compound  space group  system  method  result
Mn₂GeO₅  C2/c, #15  -  r²SCAN+U+rVV10  volume 10.0 A^3/atom
(PH₄)(HF₂)  P4̄2₁m, #113  compare: mixture  DFT-PBEsol  V_PBEsol 9.20 A^3/atom; PBEsol formation energy -0.842 eV per atom